r2SCAN+rVV10 run on triclinic Cs4Fe2S5 (P-1) finished: shear modulus = 9.3 GPa, Young's modulus = 24.4 GPa, Poisson ratio = 0.30, density = 3.88 g/cm³, hydrostatic bulk modulus = 19.0 GPa, universal anisotropy index = 2.0
DFT (r2SCAN) run on tetragonal Zr8Pd3Cu (P4/mmm) finished: unscreened plasma energy of free electrons = 3.80 eV, least unscreened plasma energy over polarisations = 2.96 eV, lowest plasmon = 12.86 eV, plasmonic quality −ε1/ε2 at 633 nm = 0.18, sunlight absorbed by an opaque piece = 38 %, daylight through a 10 nm film = 18 %